ScRbBr$_3$ (P6$_3$/mmc); r²SCAN+rVV10; volume of the conventional unit cell: 308.5 Å³; number of atoms in the cell: 10; volume per atom: 30.85 Å³
FrCu3S2 (P-3m1); BLYP+D4+SOC; volume of the conventional unit cell: 166.9 Å³; number of atoms in the cell: 6
SbRh3 (Pm-3m); HSE; volume of the conventional unit cell: 59.46 Å³; number of atoms in the cell: 4; volume per atom: 14.86 Å³
BiY$_3$O$_6$ (Pm); r²SCAN+rVV10; volume of the conventional unit cell: 427.5 Å³; number of atoms in the cell: 30